{"formula": "Hf2NiSi2", "sg": "C2/m", "case": "(010) facet, thickness t = 3.8 Å", "xc": "r²SCAN+rVV10", "surface energy [J/m^2]": 2.66}
{"formula": "Tl4ScCl7", "sg": "C2/m", "xc": "r²SCAN+rVV10", "zz component of the Sc electric-field-gradient tensor in its principal axis system [×10²¹ V/m²]": 3.42, "scandium electric field gradient (EFG) asymmetry parameter": 0.26, "Sc NQCC (absolute value) [MHz]": 18.2, "maximum scandium nuclear quadrupole resonance (NQR) frequency [MHz]": 3.88}
{"formula": "BaLa2TiN4", "sg": "Cmcm", "xc": "r²SCAN with spin–orbit coupling", "remark": "The undoped crystal's own electrons and holes change the coefficient by 10 μV/K or more up to 10¹⁸ per cm³ at 900 K, and the second set's often at heavier doping and lower temperature too. Those values hang on the gap, and on giving electrons and holes the same relaxation time. r2SCAN usually makes a gap too narrow. HSE06 gives these bands a gap of 1.95 eV", "intrinsic a-axis thermopower at 900 K [μV K⁻¹]": -398, "Seebeck tensor component Sbb at 900 K without doping [μV K⁻¹]": -839, "intrinsic c-axis thermopower at 900 K [μV K⁻¹]": -838}
{"formula": "CrN2", "sg": "P-6m2", "xc": "r2SCAN meta-GGA", "calculated Eg^dir [eV]": 0.93}
{"formula": "Hf2N2S", "sg": "P-3m1", "case": "Fe on Hf's site", "xc": "HSE06 hybrid DFT", "remark": "further charges may be stable", "(−/2−) double acceptor level above the valence band [eV]": 1.35, "(−/2−) double acceptor level below the conduction band [eV]": 0.41}
{"formula": "C26H22Cl2IrN6", "sg": "P-1", "xc": "HSE06 hybrid DFT", "calculated band gap [eV]": 0.90}
{"formula": "MgTi8O16", "sg": "P1", "xc": "r²SCAN+U", "energy above the hull (EAH) [meV/atom]": 56, "mass per unit volume [g cm⁻³]": 4.07}
{"formula": "SrRhAl2", "sg": "Cmcm", "xc": "r2SCAN meta-GGA", "elastic stiffness C11 [GPa]": 146, "elastic stiffness C12 [GPa]": 19.6, "elastic stiffness C13 [GPa]": 55.5, "elastic stiffness C22 [GPa]": 82.4, "elastic stiffness C23 [GPa]": 31.2, "elastic stiffness C33 [GPa]": 122}
{"formula": "Ga3Al2N3P2", "sg": "R3m", "case": "on the lattice of Ga3Al2N3As2", "xc": "r2SCAN meta-GGA", "mean density of states in a window of roughly ±0.2 eV centred on EF [states/eV per atom]": 0.067}
{"formula": "CaBi2O6", "sg": "P4_2/mnm", "case": "at 600 kelvin", "xc": "r2SCAN meta-GGA", "lattice contribution to the thermal conductivity along a within one grain of size 100 nm [W m⁻¹ K⁻¹]": 3.2, "phonon thermal conductivity in the b direction inside one 100 nm grain [W m⁻¹ K⁻¹]": 3.2, "intragrain lattice thermal conductivity along c for a grain size of 100 nm [W m⁻¹ K⁻¹]": 2.6}
{"formula": "Sr2CuO2Cl", "sg": "R-3m", "case": "F substituting for O, 1 in 8", "xc": "HISS", "remark": "doubtful", "calculated largest spacing between adjacent energy levels near the Fermi level [eV]": 1.886}
{"formula": "IrCu4", "sg": "Immm", "xc": "DFT (PBEsol)", "remark": "without LO-TO splitting", "top zone-centre optical mode [1/cm]": 237}
{"formula": "C3H12AlN", "sg": "R3m", "xc": "mBJ", "CBM effective mass [m0]": 1.45}
{"formula": "YBiO2S", "sg": "P3m1", "xc": "r2SCAN meta-GGA", "V/N [Å^3/atom]": 17.5}
{"formula": "Mg2Y3Sn", "sg": "P-3m1", "xc": "SevenNet-l3i5 (machine-learned potential)", "bulk modulus [GPa]": 48}
{"formula": "Sr7Ga4TiTa4O24", "sg": "R3", "xc": "r2SCAN meta-GGA", "mass per unit volume [g cm⁻³]": 6.90, "energy relative to competing phases [meV/atom]": 45, "cohesive energy of the solid [eV/atom]": 6.19}